Calculated properties

With r2SCAN+SOC, we obtain for MgAg2SiSe4 (I-42m) (+1.5% uniaxial strain along [001]) a strain energy per atom of 0.577 meV/atom and an axial stress under uniaxial loading (tensile positive) of 0.498 GPa.
With r2SCAN+D3(BJ), we obtain for pyrite-type SiN₂ (+1.5% [110] uniaxial strain) a strain energy per atom of 4.206 meV/atom and an axial stress under uniaxial loading (tensile positive) of 12.26 GPa.
With PET-OMAD-S (machine-learned potential), we obtain for tetragonal barium disulfide (I4/mcm) ((001) in-plane biaxial strain of +1%) a strain energy per atom of 1.335 meV/atom and a mean in-plane stress σ_∥ (positive = tensile) of 0.798 GPa.
Calculations on trigonal In₆P₃AsSb₂ (P3m1) (-1.5% [1-100] uniaxial strain) with DFT (r2SCAN) yield a strain energy per atom of 1.307 meV/atom and an axial stress under uniaxial loading (tensile positive) of -1.039 GPa.